Within DFT-PBE, trigonal Al₂GaInSe₆ in P3̄m1 is found to have a cell volume V of 250.9 Å³ and a number of formula units Z of 1.

Within DFT-PBE, rhombohedral BaBrPYb in R3m is found to have a volume of the conventional unit cell (hexagonal axes) of 385.7 Å³, a number of atoms in the cell of 12 and a volume per atom of 32.14 Å³.

Sr5As2OSe in Cmc21 was studied in r2SCAN+rVV10, where its volume of the unit cell (36 atoms) equals 1022 Å³.

orthorhombic AlCoRuTi in Pmmm was studied in DFT (LDA), where its unit cell volume equals 49.92 Å³ and its number of formula units Z equals 1.